Simulation summary

| formula | space group | case | method | remark | lowest charge at which the defect is stable [e] |
|---|---|---|---|---|---|
| wurtzite beryllium monoxide | P6_3mc | beryllium–oxygen divacancy | HSE06 | v_Be–v_O(-4) is lower with its parts further apart; v_Be–v_O(-4) may not be converged; shallow levels aren't counted | -4 |
| β-trisilicon tetranitride | P6_3/m | substitutional boron on the silicon site paired with interstitial oxygen | HSE06 | the host may rearrange around B_Si–O_i(-3); B_Si–O_i can rearrange into a lower defect; shallow levels aren't counted | -3 |
| aluminium nitride | - | substitutional carbon on the nitrogen site paired with substitutional scandium on the aluminum site | HSE06 | shallow levels aren't counted | -1 |
| c-boron nitride | - | substitutional beryllium on the boron site paired with a vacant nitrogen site | HSE06 | Be_B–v_N(-2) has rearranged away from the named sites; shallow levels aren't counted | -2 |
| monoclinic hafnium dioxide | - | substitutional magnesium on the hafnium site paired with interstitial fluorine | HSE06 | Mg_Hf–F_i can rearrange into a lower defect; shallow levels aren't counted | -3 |
| Si2N2O | Cmc21 | P on Si's site next to interstitial H | HSE06 | some electrons of P_Si–H_i(-4) may be the host's own; P_Si–H_i(-4) may not be converged; the host may rearrange around P_Si–H_i(-4); shallow levels aren't counted | -4 |
| alpha-quartz silicon(IV) oxide | - | interstitial sodium | HSE06 | the host may rearrange around Na_i(-1); shallow levels aren't counted | -1 |
| bixbyite In2O3 | Ia-3 | C on O's site next to Mg on In's site | HSE06 | C_O–Mg_In(+3) has rearranged away from the named sites; shallow levels aren't counted | 3 |
| ordered Hf0.5Zr0.5O2 | Pc | substitutional tantalum on the hafnium site paired with a vacant oxygen site, ordered alloy structure | HSE06 | some electrons of Ta_Hf–v_O(-5) may be the host's own; Ta_Hf–v_O(-5) may not be converged; shallow levels aren't counted | -5 |
| A-type lanthanum(III) oxide | - | substitutional strontium on the lanthanum site | HSE06 | shallow levels aren't counted | -1 |
| cubic diamond (carbon) | - | substitutional sulfur paired with the carbon self-interstitial | HSE06 | the host may rearrange around S_C–C_i(-1); shallow levels aren't counted | -1 |
| wurtzite GaN | P63mc | Cd on Ga's site next to Li on Ga's site | HSE06 | shallow levels aren't counted | -3 |